DFT results

CaZr4Rh5 in P4/mmm / r2SCAN / unit-cell volume (Z = 1): 183.7 Å³